Computed values

Q: What does r2SCAN + SOC give for SnTiBa2O6 (Fm-3m, No. 225)?
A: The valence-band spin-orbit splitting ΔSO is 0.018 eV, the spin-splitting energy ΔE (VB) is 0.00 meV, the valence-band spin-splitting coefficient α is 0.00 eV Å, the spin splitting of the conduction band is 0.00 meV and the conduction band spin splitting parameter αc is 0.00 eV Å.

Task: estimate the r2SCAN + SOC result for ZnGa2Se2S2 (C2).
Answer: valence-band spin-orbit splitting ΔSO 0.25 eV, spin-splitting energy ΔE (VB) 0.00 meV, valence-band spin-splitting coefficient α 0.16 eV Å, spin splitting of the conduction band 0.00 meV and conduction band spin splitting parameter αc 0.12 eV Å

Q: What does r2SCAN + SOC give for P4N3Cl11 (R3)?
A: The valence-band spin-orbit splitting ΔSO is 0.10 eV, the spin-splitting energy ΔE (VB) is 32 meV, the valence-band spin-splitting coefficient α is 0.18 eV Å and the spin splitting of the conduction band is 0.00 meV.

Task: estimate the r2SCAN + SOC result for MgSrBaAsP (Cmc2_1, No. 36).
Answer: valence-band spin-orbit splitting ΔSO 0.12 eV, spin-splitting energy ΔE (VB) 22 meV, valence-band spin-splitting coefficient α 0.36 eV Å and spin splitting of the conduction band 0.00 meV